First-principles data

- NaVO₂F₂ [P2₁, monoclinic]: r2SCAN meta-GGA powder d_eff 15.8 pm/V, d_max for E(2ω) ∥ E(ω) 37.1 pm/V, nonlinear optical Miller delta δM 1.508 pm/V
- HfMn₃B₂ [P6/mmm, hexagonal]: r2SCAN meta-GGA N(EF) with SOC 0.44 per eV per atom, cohesive energy per atom with spin-orbit coupling (SOC) 5.06 eV per atom
- ZrTiTa₂Mo₆ [Amm2, orthorhombic], biaxial ε∥ = -0.5%, (001) plane: DFT (PBEsol) N(E) within ~0.2 eV of EF 0.829 states/eV per atom, strain energy Es 0.756 meV atom⁻¹, average in-plane stress (tensile positive) -1.619 GPa
- indium nitride [F4̄3m, cubic], +1.6% biaxial strain parallel to (001), zero out-of-plane strain: r2SCAN meta-GGA frequency of the lowest Γ-point optical mode (negative values denote imaginary frequencies) 430.5 cm-1
- titanium trichloride [C2/m, monoclinic]: r2SCAN+U+rVV10 hole effective mass along the b axis 10 m₀, hole effective mass at 2 degrees from the crystallographic a direction 14 m₀
- CuGa₂S₄(111) slab [P4̄2m, tetragonal], CuGa₂ termination above 3 S and, on the other side, S termination above 3 S: r2SCAN meta-GGA mean surface energy γ 0.38 J/m², average isotropic surface stress (positive = tensile) 0.0 N/m
- Sr₂Cu(HSeO₃)₂(SeO₃)₂ [P1̄, triclinic]: r2SCAN and HSE06 vibrational frequency with the highest IR intensity 3385 cm-1, integrated IR intensity (strongest peak) 3091 km/mol, total infrared absorption intensity 11883 km/mol, maximum polar LO phonon wavenumber 3411 cm-1
- Ca₃SbAs [Pmmn, orthorhombic]: r2SCAN+SOC (remark: The undoped crystal's own electrons and holes change the coefficient by 10 μV/K or more up to 10¹⁸ per cm³ at 900 K, and the second set's often at heavier doping and lower temperature too. Those values hang on the gap, and on giving electrons and holes the same relaxation time. r2SCAN usually makes a gap too narrow. HSE06 gives these bands a gap of 1.19 eV) Seebeck coefficient S of the undoped material at 600 K -90 μV K⁻¹, Seebeck coefficient S of the undoped material at 900 K -126 μV K⁻¹
- La2TiNbN5 [Cmc21]: r2SCAN meta-GGA distance to the convex hull 43 meV atom⁻¹, cohesive energy Ec 6.31 eV per atom, density ρ 6.46 g/cm3
- ordered Ga₀.₅Al₁.₅O₃ [Ia3̄, cubic]: HSE06 hybrid DFT total magnetic moment per atom 0.0 Bohr magnetons per atom
- Rh₂In₃Te [Fmm2, orthorhombic]: r2SCAN meta-GGA theoretical VBM–CBM gap 0.0 eV
- K₃Y₃TeS₈ [R3̄m, rhombohedral]: r2SCAN+rVV10 effective mass of holes in the a–b plane 0.82 m₀, hole effective mass along the c axis 7.6 m₀
- Sr3NiInO6 [P21/c]: HSE06 hybrid DFT theoretical smallest direct band-gap energy Eg,dir 2.40 eV
- Pa₂Br₈Cl [C2/m, monoclinic]: r2SCAN+rVV10 theoretical VBM–CBM gap 0.1 eV
- AlVO4 [P-1], interstitial H: HSE06 hybrid DFT donor level (1+/0) above Ev 2.83 eV, donor level (1+/0) below Ec 1.88 eV
- NaIF₆ [R3̄, rhombohedral]: HSE06 hybrid DFT (remark: doubtful: it relaxed to a cell whose proportions differ from the given one's by over 8%) frequency of the lowest Γ-point optical mode (negative values denote imaginary frequencies) 24.09 cm-1